Compound & Symmetry & Theory & Result \\
\hline
La2Rh3AgAs4 & P-4m2 & DFT (r2SCAN) & mean Bader basin volume (La) 21.3 Å³; mean Bader basin volume (Rh) 18.8 Å³; mean Bader basin volume (Ag) 17.9 Å³; mean Bader basin volume (As) 19.0 Å³ \\
intermetallic Ba3Pd4Al2 & C2/m & DFT (r2SCAN) & mean Bader basin volume (Ba) 28.8 Å³; mean Bader basin volume (Pd) 28.9 Å³; mean Bader basin volume (Al) 15.4 Å³ \\
Sr6In2P (strontium indium phosphide) & P2_1/c & DFT (r2SCAN) & mean Bader basin volume (Sr) 28.5 Å³; mean Bader basin volume (In) 75.0 Å³; mean Bader basin volume (P) 42.5 Å³ \\
RbCrSnTe3 (rubidium chromium tin telluride) & P2_1/m & r2SCAN+rVV10 & mean Bader basin volume (Rb) 30.3 Å³; mean Bader basin volume (Cr) 12.8 Å³; mean Bader basin volume (Sn) 26.4 Å³; mean Bader basin volume (Te) 42.8 Å³ \\
Hf4AlGe7 (hafnium aluminum germanide) & I-4m2 & DFT (r2SCAN) & mean Bader basin volume (Hf) 14.5 Å³; mean Bader basin volume (Al) 12.2 Å³; mean Bader basin volume (Ge) 20.3 Å³ \\
C8H2O3Br2 & P-1 & r2SCAN+rVV10 & mean Bader basin volume (C) 8.8 Å³; mean Bader basin volume (H) 5.5 Å³; mean Bader basin volume (O) 17.4 Å³; mean Bader basin volume (Br) 33.6 Å³ \\
stannite-type Cu2HgGeS4 & - & DFT (r2SCAN) & mean Bader basin volume (Cu) 13.8 Å³; mean Bader basin volume (Hg) 23.6 Å³; mean Bader basin volume (Ge) 13.5 Å³; mean Bader basin volume (S) 23.6 Å³ \\
C16H10BrNO3 & P-1 & r2SCAN+rVV10 & mean Bader basin volume (C) 9.8 Å³; mean Bader basin volume (H) 5.8 Å³; mean Bader basin volume (O) 14.8 Å³; mean Bader basin volume (N) 13.4 Å³; mean Bader basin volume (Br) 35.8 Å³ \\